Calculated properties

diaspore (HAlO2) (space group Pnma) | PET-OMAD-S+D3(BJ) (machine-learned potential) | conventional cell volume (Z = 4) 114.9 Å³ | volume per atom 7.184 Å³
YHfTaO6 (space group P21/c, No. 14) | HSE06 | conventional cell volume (36 atoms) 450.0 Å³
rutile IrO2 | BLYP | conventional cell volume 67.68 Å³ | number of formula units Z 2
Mn2Co5 (space group C2/m, No. 12) | MACE-MPA-0 (machine-learned potential) | conventional cell volume 151.5 Å³ | number of atoms in the cell 14